Calculated properties

When orthorhombic Co2SiO4 in Pnma is calculated with PBE+U, the Co spin moment is 2.58 Bohr magnetons. As measured, it has an ordered moment of 3.87 μB (single crystal, for Co, Co1 site (4a), neutron diffraction).
We ran BLYP on CdI2-type CoBr2 (remark: it relaxed far from the starting structure) and found that its Co spin moment is 2.45 Bohr magnetons. Experimentally, it has an ordered moment of 2.8 μB (hexagonal, for Co, neutron diffraction).